UOsB4 in Pbam by DFT (r2SCAN) => conventional cell volume 246.5 Å³, number of atoms in the cell 24
HfZr₃S₈ in No. 215 by DFT (r2SCAN) => conventional cell volume 246.9 Å³, number of atoms in the cell 12
Co₂NiGa₃ in No. 123 by SevenNet-0 (machine-learned potential) (remark: doubtful: it relaxed to a cell whose proportions differ from the given one's by over 8%) => conventional cell volume 72.44 Å³, number of formula units Z 1, volume per atom 12.07 Å³
Mg₄As₂O in No. 139 by r²SCANh => conventional cell volume (14 atoms) 229.0 Å³, volume per atom 16.35 Å³
Pt3Bi2Se2 in I213 by SevenNet-0 (machine-learned potential) => conventional cell volume 645.8 Å³, number of atoms in the cell 28
MgCdZn₄O₆ in No. 156 by SevenNet-l3i5 (machine-learned potential) => conventional cell volume (Z = 1) 156.8 Å³, volume per atom 13.07 Å³
La₈Sb₃As₃ in No. 5 by r²SCAN+rVV10 => conventional cell volume 842.0 Å³, number of formula units Z 2, volume per atom 30.07 Å³
FeIr₃Sn₄ in No. 146 by PET-OMat-S (machine-learned potential) (remark: not the ground state) => conventional cell volume (hexagonal axes, 24 atoms) 419.6 Å³